Computed values

GW (G₀W₀@r2SCAN) run on Ca₂Hf₂S₃O₃ (Fmm2), constrained to the Ca₂Ti₂S₃O₃ lattice finished: calculated band gap = 3.47 eV